Simulation summary

CrTa6C3S6 [C2/m]; DFT (r2SCAN); energy above hull 7 meV/atom; cohesive energy 6.78 eV/atom; states at Fermi level 0.25 per eV per atom; unenhanced Sommerfeld coefficient 9.6 mJ/(mol K²); density 9.26 g/cm³; formation energy with spin-orbit coupling -1.034 eV/atom